DFT results

Sb2ScTi3 (I4mm) | DFT (r2SCAN) | ħω_p (intraband, unscreened) 2.36 eV | lowest principal unscreened plasma frequency 2.00 eV | lowest plasmon energy ħω_pl 16.78 eV | solar-weighted absorptance of an optically thick sample 48 % | visible light transmittance of a 10 nm film 35 % | spectral width of the indefinite-permittivity range 0.00 eV
BaGe3Rh (I4mm) | DFT (r2SCAN) | ħω_p (intraband, unscreened) 3.98 eV | lowest principal unscreened plasma frequency 3.84 eV | negative of the ratio of the real to the imaginary part of the permittivity at 633 nm 0.46 | solar-weighted absorptance of an optically thick sample 40 % | visible light transmittance of a 10 nm film 40 % | interband ε_2 averaged over 800–2500 nm 47
MoNb8 (I4/mmm) | DFT (r2SCAN) | ħω_p (intraband, unscreened) 7.34 eV | lowest principal unscreened plasma frequency 6.88 eV | lowest plasmon energy ħω_pl 10.75 eV | negative of the ratio of the real to the imaginary part of the permittivity at 633 nm 0.11 | solar-weighted absorptance of an optically thick sample 31 % | visible light transmittance of a 10 nm film 19 %
Ga3MgRh2 (Cmmm) | DFT (r2SCAN) | ħω_p (intraband, unscreened) 5.92 eV | lowest principal unscreened plasma frequency 5.32 eV | lowest plasmon energy ħω_pl 14.36 eV | negative of the ratio of the real to the imaginary part of the permittivity at 633 nm 0.69 | solar-weighted absorptance of an optically thick sample 40 % | visible light transmittance of a 10 nm film 57 %